According to r²SCAN, Al₄GaAu₃Sr₂ [P-4m2] has an average Bader charge of Sr of 1.39 e, an average Bader charge of Au of -2.51 e, an average Bader charge of Ga of -0.94 e and an average Bader charge of Al of 1.42 e.